Mg5CuAg3 (space group P-31m) was studied in r²SCAN, where its unit cell volume (Z = 2) equals 320.0 Å³.

Within r²SCAN, Ba2OsC2 (space group Pnnm) is found to have a volume of the conventional unit cell (Z = 2) of 239.3 Å³ and a volume per atom of 23.93 Å³.

Ge7C (space group P-43m) was studied in PET-MAD-S 1.6 (machine-learned potential), where its unit cell volume (Z = 1) equals 157.4 Å³.

Within PBE, ScAl2N3 (space group Cm) is found to have a conventional cell volume of 285.5 Å³ and a number of formula units Z of 4.

Pt2Ag (space group P-3m1) was studied in PBEsol, where its unit cell volume (Z = 1) equals 46.21 Å³.

Within HSE06, Sr3CaBr8 (space group I4/mmm) is found to have a cell volume V of 793.8 Å³ and a number of formula units Z of 2.

Ta5Se4 (space group I4/m) was studied in PBEsol, where its unit cell volume equals 326.4 Å³ and its number of formula units Z equals 2.

Within r2SCAN+rVV10, Sc3Zr2Sb3 (space group P6_3/mcm) is found to have a cell volume of 361.9 Å³ and a number of atoms in the cell of 16.

Within r²SCAN, CsKRb2Ca4As4 (space group I4mm) is found to have a unit-cell volume of 846.8 Å³ and a number of atoms in the cell of 24.

PbGa2Br8 (space group C2/m) was studied in r2SCAN+rVV10, where its volume of the conventional unit cell (Z = 2) equals 749.3 Å³.

Within r²SCAN, YAgS2 (space group P2/m) is found to have a cell volume V (8 atoms) of 186.9 Å³.

Sc3NiIr2 (space group P4/mmm) was studied in r²SCAN, where its unit cell volume equals 97.68 Å³, its number of formula units Z equals 1 and its volume per atom equals 16.28 Å³.

A-type Y2O3 (space group P-3m1) was studied in r²SCAN, where its unit cell volume equals 67.71 Å³, its number of formula units Z equals 1 and its volume per atom equals 13.54 Å³.

Within PBE, Ni4InSb (space group P-6m2) is found to have a conventional cell volume of 84.54 Å³, a number of atoms in the cell of 6 and a volume per atom of 14.09 Å³.

RbTi2SbO6 (space group Amm2) was studied in LDA, where its volume of the conventional unit cell equals 241.0 Å³ and its number of atoms in the cell equals 20.

Within PET-OMat-S+D3(BJ) (machine-learned potential), FeSi-type CoSi is found to have a unit cell volume (Z = 4) of 83.96 Å³.

Sb8Se3 (space group R-3m) was studied in r2SCAN+D4, where its conventional cell volume (hexagonal axes) equals 970.9 Å³ and its number of atoms in the cell equals 33.

Within r²SCAN, Pb2HfTiO6 (space group R3) is found to have a volume of the conventional unit cell (hexagonal axes) of 505.2 Å³ and a number of atoms in the cell of 30.

Within r²SCAN, rock-salt TaC (space group Fm-3m) is found to have a cell volume of 89.24 Å³ and a number of formula units Z of 4.

InCuSe (space group R-3m) was studied in MACE-MPA-0 (machine-learned potential), where its unit cell volume (hexagonal axes) equals 976.9 Å³, its number of atoms in the cell equals 36 and its volume per atom equals 27.14 Å³.

Within r²SCAN, Th2RuSi3 (space group Imm2) is found to have a unit cell volume (Z = 2) of 247.0 Å³.

Within r2SCAN+rVV10, ScHfBr4F2 (space group Cmmm) is found to have a cell volume of 787.2 Å³, a number of formula units Z of 4 and a volume per atom of 24.60 Å³.

Yb2BiTe (space group R-3m) was studied in SevenNet-l3i5 (machine-learned potential), where its volume of the conventional unit cell (hexagonal axes, Z = 3) equals 397.7 Å³.

Within rev-vdW-DF2, VMo3SSe7 (space group Pm) is found to have a volume of the conventional unit cell of 239.6 Å³ and a number of formula units Z of 1.